Computed values

Q: What does DFT (r2SCAN) give for Ga$_{2}$Ru$_{2}$SrC [P4/mmm]?
A: The cell volume per atom is 16.2 Å³/atom.

Q: What does hybrid DFT (HSE06) give for an interstitial H atom in yttrium carbonate [I2$_{1}$3]?
A: The (−/+) defect level above the top of the valence band is 4.17 eV and the (−/+) defect level below the bottom of the conduction band is 3.56 eV.

Q: What does r²SCAN+rVV10 give for a cubic triiron silicide (110)/orthorhombic scandium(III) selenide (001) stack (remark: this method failed a lab check: work of separation)?
A: The ideal work of separation (W$_{sep}$) is 1.70 J/m^2.

Q: What does r²SCAN + SOC give for Sn$_{3}$Na$_{4}$F$_{10}$ [C2/c]?
A: The spin splitting of the valence band is 0.00 meV, the k-linear spin-splitting coefficient of the valence band is 0.00 eV Å, the energy separation of the spin-split conduction bands is 0.00 meV and the SOC-induced spin-splitting parameter α (conduction band) is 0.00 eV Å.

Task: estimate the DFT (r2SCAN) result for glassy Co$_{50}$Fe$_{25}$Si$_{25}$ (remark: a learned potential made the glass; some cells are partly ordered; this method failed its lab check).
Answer: phonon thermal conductivity at 300 K 0.88 W/m·K

Task: estimate the r²SCAN+U result for Ni$_{2}$CdF$_{6}$ [P4$_{2}$/mnm].
Answer: density of states effective mass for electrons 0.50 m_e, effective conduction band density of states (300 K) 8.7e+18 cm⁻³, energy distance to the next-lowest conduction band with the same spin orientation 0.84 eV, effective hole mass 4.8 m_e, valence-band density-of-states effective mass 5.7 m_e and N$_{V}$ (300 K) 3.4e+20 cm⁻³

Q: What does DFT (r2SCAN) give for a (100)-oriented In$_{4}$GeS$_{4}$ surface [Pa$\bar{3}$] (outermost layer S, subsurface 2 In)?
A: The specific surface energy is 0.64 J/m^2.

Q: What does DFT (r2SCAN) give for CsRbNa2Cd2O4 [C2] (+2.4% biaxial strain in the (001) plane, other dimensions held)?
A: The average nearest-neighbor distance is 2.443 angstrom, the smallest first-neighbour distance of cadmium is 2.238 angstrom and the distance from cadmium to the furthest atom in its first coordination sphere is 2.268 angstrom.